First-principles data

According to r²SCAN, V$_6$YGe$_6$ (Immm) has a shortest V–Ge distance of 2.56 Å, a NN Ge–Ge separation of 2.65 Å and a shortest Y–Ge distance of 2.88 Å. At the r²SCAN level, BaCaAl4O8 (Imm2) shows a shortest Al–O distance of 1.75 Å, a shortest Ca–O distance of 2.39 Å and a shortest Ba–O distance of 2.76 Å. According to r²SCAN, Au$_2$RhMn (I$\bar{4}$m2) has a shortest Mn–Au distance of 2.81 Å, a shortest Mn–Rh distance of 2.81 Å and a shortest Rh–Au distance of 2.81 Å. According to r²SCAN, Zn$_{11}$MgCa (C2/m) has a NN Zn–Zn separation of 2.55 Å, a shortest Mg–Zn distance of 2.62 Å and a shortest Ca–Zn distance of 3.16 Å. According to r²SCAN, AlZn$_2$Hf (P4/mmm) has a shortest Hf–Al distance of 2.83 Å and a NN Zn–Zn separation of 2.83 Å. At the r²SCAN level, TlTh (Pbcm) shows a shortest Th–Tl distance of 3.15 Å, a NN Tl–Tl separation of 3.18 Å and a NN Th–Th separation of 3.29 Å. At the r²SCAN level, MnCr$_5$Nb$_6$ (Immm) shows a shortest Nb–Cr distance of 2.67 Å and a shortest Nb–Mn distance of 2.67 Å. According to r²SCAN, MnLu$_2$S$_4$ (Fd$\bar{3}$m) has a shortest Mn–S distance of 2.45 Å and a shortest Lu–S distance of 2.67 Å. At the r²SCAN level, Al$_2$Ti$_6$O (Fm$\bar{3}$m) shows a shortest Ti–O distance of 2.11 Å and a shortest Ti–Al distance of 2.88 Å. According to r²SCAN, Sr2BiRhO6 (C2/m) has a shortest Rh–O distance of 2.03 Å, a shortest Bi–O distance of 2.13 Å and a shortest Sr–O distance of 2.47 Å. At the r²SCAN level, Pb$_2$RbF$_7$ (Cmmm) shows a shortest Pb–F distance of 2.23 Å and a shortest Rb–F distance of 3.08 Å. According to r2SCAN+rVV10, MgCdSe2 (Pc) has a shortest Mg–Se distance of 2.56 Å and a shortest Cd–Se distance of 2.64 Å.